Compound & Symmetry & Case & Method & Remark & Result \\
\hline
TiAl$_3$/H-terminated diamond(110) metal-semiconductor junction & - & - & r2SCAN with HSE06 band edges & this method failed its lab check & electron barrier 4.85 eV; hole barrier 0.44 eV \\
GaTi$_2$Zn & Fm$\bar{3}$m, no. 225 & - & DFT-r2SCAN & - & states at the Fermi level per eV per atom of its element (Ti 3d) 1.06; states at the Fermi level per eV per atom of its element (Zn 3d) 0.011; states at the Fermi level per eV per atom of its element (Ga 4s) 0.007; states at the Fermi level per eV per atom of its element (Ga 4p) 0.077 \\
Ag$_2$Bi$_2$O$_2$SSe & P4mm, no. 99 & holes & r2SCAN+SOC & The undoped crystal's own electrons and holes change the coefficient by 10 μV/K or more up to 10¹⁸ per cm³ at 600 K and up to 10¹⁹ at 900 K, and the second set's often at heavier doping and lower temperature too. Those values, of which some even have their sign reversed, hang on the gap, and on giving electrons and holes the same relaxation time. r2SCAN usually makes a gap too narrow. HSE06 gives these bands a gap of 0.92 eV & Seebeck coefficient at 600 K (doping 1e+18 per cm³) 527 μV/K; Seebeck coefficient at 600 K (doping 1e+19 per cm³) 478 μV/K; Seebeck coefficient at 600 K (doping 1e+20 per cm³) 290 μV/K; Seebeck coefficient at 600 K (doping 1e+21 per cm³) 136 μV/K \\
Ge$_6$Si$_5$Sn & P2, no. 3 & neutral Sn-on-Ge antisite defect (next to 4 Si), 24 atoms/cell & DFT-PBEsol & - & calculated widest gap near the Fermi level 0.258 eV; calculated gap between filled and empty levels 0.258 eV \\
In$_4$Pd$_2$Y$_5$ & Pbam, no. 55 & - & DFT-r2SCAN & - & elastic constant (C11) 114 GPa; elastic constant (C12) 46.5 GPa; elastic constant (C13) 54.7 GPa; elastic constant (C22) 133 GPa; elastic constant (C23) 52.9 GPa; elastic constant (C33) 97.3 GPa \\
CaLa$_3$N & Pm$\bar{3}$m, no. 221 & - & r2SCAN+rVV10 & - & field gradient Vzz (Ca) 0.00 ×10²¹ V/m²; field gradient Vzz (La) -31.0 ×10²¹ V/m²; field gradient's asymmetry (La) 0.00; quadrupole coupling size (La) 155 MHz; highest NQR line (La) 33.1 MHz; field gradient Vzz (N) 0.00 ×10²¹ V/m² \\
Pm$\bar{3}$m BaSnO$_3$(110) with a Pm$\bar{3}$n Mo$_3$Ga(110) overlayer & - & - & r2SCAN+rVV10 & this method failed a lab check: work of separation & work of separation 3.13 J/m² \\
B$_6$BaKO$_{12}$Y & R3, no. 146 & - & DFT-r2SCAN & - & energy of formation -2.9 eV/atom \\
amorphous Si0.5Zr0.5O1.22N0.52 on GaN & - & - & r2SCAN with hybrid band edges & a learned potential made the glass; this method failed a lab check: barrier for electrons & electron barrier 1.591 eV \\
Au$_5$MgZr$_4$ & P4/mmm, no. 123 & - & DFT-r2SCAN & - & states at the Fermi level 0.72 per eV per atom \\
amorphous hafnium silicon aluminum oxynitride (Si/(Hf+Si+Al) = 0.34, Al/(Hf+Si+Al) = 0.26, N/(N+O) = 0.5) & - & - & r2SCAN+rVV10 & a learned potential made the glass; this method failed its lab check; its conductivities tend to be low & Allen-Feldman thermal conductivity (100 K) 0.321 W/(m K); Allen-Feldman thermal conductivity (150 K) 0.474 W/(m K); Allen-Feldman thermal conductivity (200 K) 0.597 W/(m K); Allen-Feldman thermal conductivity (250 K) 0.691 W/(m K); Allen-Feldman thermal conductivity (400 K) 0.859 W/(m K); Allen-Feldman thermal conductivity (500 K) 0.917 W/(m K) \\
Pd$_4$Se$_8$Sn & F$\bar{4}$3m, no. 216 & - & DFT-r2SCAN & - & wavelength (dip in reflectance) 480 nm; reflectance (dip in reflectance) 37 % \\
Li2W2O7 & P-1 & gap: HSE06, wavelength: 589, thickness: 500 & r2SCAN with independent particles and HSE06's gap, at long wavelengths & - & long-wave refractive index by independent particles 1.981; long-wave birefringence by independent particles 0.107 \\
CdGeO$_3$ perovskite & - & - & DFT-r2SCAN & - & distance to the next valence band 0.03 eV \\
CHKN$_2$ & P2$_1$2$_1$2$_1$, no. 19 & - & r2SCAN+rVV10 & - & energy above hull 21 meV/atom; cohesive energy 4.52 eV/atom; density 1.91 g/cm³ \\
Pt$_2$SrYZn$_2$ & P$\bar{3}$m1, no. 164 & - & DFT-r2SCAN & - & wavelength (dip in reflectance) 430 nm; reflectance (dip in reflectance) 43 % \\
AlGa$_2$InP$_4$ & I$\bar{4}$, no. 82 & - & DFT-HSE06 & - & calculated smallest direct gap 2.384 eV \\
As$_2$Cs$_2$Pd & Cmcm, no. 63 & - & r2SCAN+rVV10 & - & gap slope with pressure -115 meV/GPa; calculated gap slope with log volume 2.60 eV; calculated least direct gap slope with log volume 3.25 eV; hydrostatic bulk modulus 22.6 GPa \\
BaO$_4$Zn$_3$ & P6$_5$22, no. 179 & - & DFT-r2SCAN & - & net moment 0.0 μB/atom \\
Al$_2$S$_2$Se$_2$Zn & Pm, no. 6 & - & DFT-r2SCAN & - & elastic constant (C46) 0.3 GPa \\
a-O-Al (40 at.% Al, balance O) & - & Mo at the Al position, averaged over sites & DFT-HSE06 & this method failed its lab check; a learned potential made the glass & transition level above valence band (+3/+2) 0.93 eV; transition level below conduction band (+3/+2) 4.53 eV; transition level above valence band (+2/+1) 2.35 eV; transition level below conduction band (+2/+1) 3.11 eV; transition level above valence band (+1/0) 3.28 eV; transition level below conduction band (+1/0) 2.18 eV \\
Hg & Im$\bar{3}$m, no. 229 & - & DFT-r2SCAN & - & colour CIELAB (L*) 80; colour CIELAB (a*) 0.00; colour CIELAB (b*) -5; colour CIELAB (C*) 5 \\
BaCu$_2$S$_4$Sn & I222, no. 23 & - & DFT-r2SCAN & - & shear modulus 13 GPa; Young's modulus 34 GPa \\
AsSeTb & Pnma, no. 62 & absolute temperature 300 K & DFT-r2SCAN & metallic, and in good metals electrons carry most of the heat; the lattice part leaves out scattering by electrons, so may be too high & lattice thermal conductivity within one 100 nm grain (a) 2.0 W/(m K); lattice thermal conductivity within one 100 nm grain (b) 6.3 W/(m K); lattice thermal conductivity within one 100 nm grain (c) 5.3 W/(m K) \\
AcAgCl4 & C2/m & - & r2SCAN+rVV10 & - & electron density of states mass 0.53 m_e; effective density of conduction states at 300 K 9.6e+18 per cm³; distance to the next conduction band 0.95 eV; hole mass 2.5 m_e; hole density of states mass 4.7 m_e; effective density of valence states at 300 K 2.6e+20 per cm³ \\
HNdOSe & P2$_1$/m, no. 11 & - & DFT-r2SCAN & - & mean electron mass 1.10 m_e \\
NbCo2Cu & P4/mmm & - & DFT (LDA) & - & lowest optical phonon at the zone centre (negative if imaginary) 166.9 cm⁻¹ \\
BaFeLaO$_4$ & I4mm, no. 107 & - & r2SCAN+U & - & volume 14 Å³/atom \\
AgAu$_6$Pd$_5$ & Cmmm, no. 65 & - & DFT-r2SCAN & - & colour CIELAB (L*) 80; colour CIELAB (a*) 1; colour CIELAB (b*) 5; colour CIELAB (C*) 5 \\
CuMgNiZn & F$\bar{4}$3m, no. 216 & - & DFT-r2SCAN & - & absorption of a small sphere in water (400 to 700 nm) 23 μm²/μm³; absorption of a small sphere in water (700 to 1350 nm) 4.2 μm²/μm³ \\
HfO$_4$Zr & Pc, no. 7 & Sc at the Hf position next to Ta at the Hf position, ordered alloy & DFT-HSE06 & some electrons of Sc_Hf–Ta_Hf(-4) may be the host's own & metastable transition level above valence band (-3/-4) 5.12 eV; metastable transition level below conduction band (-3/-4) 0.46 eV \\
Cd$_3$HgS$_3$Te & P3m1, no. 156 & - & DFT (LDA) & - & volume 26 Å³/atom \\